DFT results

Task: estimate the DFT (r2SCAN) result for monoclinic Pd4Au5Zn2 (No. 10).
Answer: absorption of a small sphere in water (400 to 700 nm) 20 μm²/μm³ and absorption of a small sphere in water (700 to 1350 nm) 5.7 μm²/μm³

Q: What does DFT (r2SCAN) give for LaHfB4 (P6/mmm)?
A: The absorption of a small sphere in water (400 to 700 nm) is 14 μm²/μm³ and the absorption of a small sphere in water (700 to 1350 nm) is 6.8 μm²/μm³.

Task: estimate the DFT (r2SCAN) result for tetragonal CaZrPt (No. 129).
Answer: absorption of a small sphere in water (400 to 700 nm) 22 μm²/μm³ and absorption of a small sphere in water (700 to 1350 nm) 8.5 μm²/μm³

Task: estimate the DFT (r2SCAN) result for cubic Li2CuSn (No. 216).
Answer: absorption of a small sphere in water (400 to 700 nm) 29 μm²/μm³ and absorption of a small sphere in water (700 to 1350 nm) 2.5 μm²/μm³

Q: What does DFT (r2SCAN) give for Ni2SiP (P21/c)?
A: The absorption of a small sphere in water (400 to 700 nm) is 17 μm²/μm³ and the absorption of a small sphere in water (700 to 1350 nm) is 7.3 μm²/μm³.

Q: What does DFT (r2SCAN) give for tetragonal Cu3Ag4 (No. 139)?
A: The absorption of a small sphere in water (400 to 700 nm) is 33 μm²/μm³ and the absorption of a small sphere in water (700 to 1350 nm) is 0.82 μm²/μm³.

Task: estimate the DFT (r2SCAN) result for Pr3Ni4Ge4 (Immm).
Answer: absorption of a small sphere in water (400 to 700 nm) 22 μm²/μm³ and absorption of a small sphere in water (700 to 1350 nm) 5.8 μm²/μm³

Task: estimate the DFT (r2SCAN) result for Ca2Pd4InSi3 (P-4m2).
Answer: absorption of a small sphere in water (400 to 700 nm) 35 μm²/μm³ and absorption of a small sphere in water (700 to 1350 nm) 4.9 μm²/μm³